{"compound": "AgMg2P2O8", "space_group": "P-1, triclinic", "method": "r2SCAN meta-GGA", "energy of formation [eV/atom]": -2.37}
{"compound": "trigonal Te(10-10) covered by bixbyite Dy2O3(110)", "method": "r2SCAN+rVV10", "work of separation [J/m²]": 0.518, "shortest distance across [Å]": 2.10, "interface dipole [eV]": -1.23}
{"compound": "MnTe", "space_group": "Pnma", "method": "r2SCAN + spin-orbit coupling", "magnetic anisotropy constant [MJ/m³]": 0.51, "magnetic anisotropy energy [meV per magnetic atom]": 0.19}
{"compound": "TaAuF6", "space_group": "R-3, rhombohedral", "method": "r2SCAN meta-GGA", "gap slope with pressure [meV/GPa]": -40.7, "computed gap slope with log volume [eV]": 0.59, "computed least direct gap slope with log volume [eV]": 0.60, "hydrostatic bulk modulus [GPa]": 14.5}